DFT results

Crystal  Symmetry  Theory  Result
CV2  #164  hybrid DFT (HSE06)  volume of the unit cell 31.44 Å³; number of atoms in the cell 3
Ir2AgRu4  #44  DFT (PBEsol)  unit cell volume 195.6 Å³; number of formula units Z 2
BaCa2MgSnSiO8  #143  rigid-ion Morse (force field)  conventional cell volume (Z = 1) 192.9 Å³; volume per atom 13.78 Å³
Ag2Al2S3Te  #5  DFT (LDA)  cell volume V 352.1 Å³; number of atoms in the cell 16
NbCr2Mn3Ru6  #12  DFT (PBEsol)  cell volume V (Z = 2) 319.6 Å³
Ni2CuAl4  #139  DFT (r2SCAN)  cell volume 188.3 Å³; number of atoms in the cell 14; volume per atom 13.45 Å³
MnFePd6  #123  DFT (PBEsol)  conventional cell volume 113.5 Å³; number of atoms in the cell 8
Cr(OH)F2·H2O  #9  r2SCAN+U+rVV10  unit cell volume 287.4 Å³; number of formula units Z 4
Fe4CoZn5  #123  SevenNet-l3i5 (machine-learned potential)  unit-cell volume 126.4 Å³; number of formula units Z 1
La2ZnHfO6  R-3  PBEsol+U  cell volume (hexagonal axes) 377.5 Å³; number of formula units Z 3
Ta7Mo  #123  SevenNet-0 (machine-learned potential)  conventional cell volume (Z = 1) 143.2 Å³; volume per atom 17.90 Å³
PbSrHf2O6  #225  DFT (PBEsol)  cell volume (Z = 4) 559.4 Å³
LaTlInSbSe4  #10  TM  unit cell volume (8 atoms) 235.7 Å³
Y3PtAl3Sn2  P-62m  DFT (r2SCAN)  unit cell volume 197.2 Å³; number of atoms in the cell 9
Be5Zn  #216  TPSS  volume of the conventional unit cell (24 atoms) 215.5 Å³
LiW6Se8  #148  GFN1-xTB (tight binding)  unit cell volume (hexagonal axes, 45 atoms) 880.7 Å³; volume per atom 19.57 Å³